Computed values

Calculations on Cu₂YLaO₄ (space group P-3m1) with r²SCAN shifted to the HSE06 gap yield an onset of direct absorption at 1 per μm of 3.96 eV, a calculated onset above band gap of 0.09 eV, an onset of direct absorption at 10 per μm of 4.07 eV, a direct absorption at 589 nm of 0.00 per μm and an efficiency of an ideal solar cell 0.5 μm thick by direct absorption of 0.0 %.